First-principles data

With DFT (r2SCAN), we obtain for Nb2ZnBa3O9 (P-3m1, trigonal) a calculated volume deformation potential of the minimum direct band gap of -2.36 eV and an inverse volume compressibility of 148 GPa.

With DFT (r2SCAN), we obtain for WLa2O6 (P2_12_12_1, orthorhombic) a calculated volume deformation potential of the minimum direct band gap of 0.44 eV and an inverse volume compressibility of 119 GPa.

Calculations on Ba2GeTe2Se2 (P21/m) with r2SCAN+rVV10 yield a calculated volume deformation potential of the minimum direct band gap of 1.51 eV and an inverse volume compressibility of 29.8 GPa.

Calculations on InGe2TaO8 (I-4m2) with DFT (r2SCAN) yield a calculated volume deformation potential of the minimum direct band gap of -9.33 eV and an inverse volume compressibility of 220 GPa.

Calculations on InSbSe3 (Pnma) with r2SCAN+rVV10 yield a calculated volume deformation potential of the minimum direct band gap of 1.93 eV and an inverse volume compressibility of 28.2 GPa.

Calculations on VAg3Te4 (P-43m, cubic) with r2SCAN+rVV10 yield a calculated volume deformation potential of the minimum direct band gap of -1.48 eV and an inverse volume compressibility of 21.9 GPa.

Calculations on HgMgSi2P4 (I-4, tetragonal) with DFT (r2SCAN) yield a calculated volume deformation potential of the minimum direct band gap of 1.26 eV and an inverse volume compressibility of 82.2 GPa.

With r2SCAN+rVV10, we obtain for Sr8N4S (F-43m, cubic) a calculated volume deformation potential of the minimum direct band gap of -0.15 eV and an inverse volume compressibility of 43.2 GPa.